DFT results

Formula	Symmetry	Functional	Unit cell volume [Å³]	Number of atoms in the cell
monoclinic Sc$_2$YLaO$_6$	Cm	SevenNet-0 (machine-learned potential)	271.6	20